DFT results

| compound | space group | theory | remark | result |
|---|---|---|---|---|
| SiAsSe3 | R-3, no. 148 | r2SCAN+rVV10 | - | valence-band separation E_v1 − E_v2 1.03 eV |
| ScCo2AlC | Cmcm, no. 63 | DFT-r2SCAN | - | EFG tensor eigenvalue V_zz for Sc -0.65 ×10²¹ V/m²; scandium electric field gradient (EFG) asymmetry parameter 0.20; magnitude of C_Q(Sc) 3.47 MHz; max. NQR freq. (Sc) 0.741 MHz; EFG tensor eigenvalue V_zz for Co 5.00 ×10²¹ V/m²; cobalt electric field gradient (EFG) asymmetry parameter 0.84 |
| Y2NpN4 | Pbam, no. 55 | DFT-r2SCAN | - | K/G 2.04; longitudinal elastic wave velocity (v_l) 6.00 km s⁻¹; shear-wave speed c_s 3.27 km s⁻¹; mean sound velocity v_m 3.65 km s⁻¹; Θ_D 451 K; κ_ph,min 1.2 W/m-K |
| Hf2TlC MAX phase | - | DFT-r2SCAN | - | bulk modulus 138 GPa |
| F-43m AlP(110) on I-42d ZnGeAs2(110), fit 4 | - | r2SCAN+rVV10 | this method missed its lab check | valence band lineup (AlP measured from ZnGeAs2) -1.17 eV; conduction band lineup (AlP measured from ZnGeAs2) 0.12 eV |
| NbFeGe | P4/nmm, no. 129 | DFT-r2SCAN | - | absorption cross section per unit volume of a small sphere in water from 400 to 700 nm 13 μm²/μm³; absorption cross section per unit volume of a small sphere in water from 700 to 1350 nm 4.0 μm²/μm³ |
| RbAgTe | P63/mmc | r2SCAN+rVV10 | - | hole effective mass in the ab plane 0.25 mₑ; effective mass of holes in the c direction 3.7 mₑ |
| Zr6IrPt | I4/mmm | DFT-r2SCAN | - | bulk modulus 126 GPa |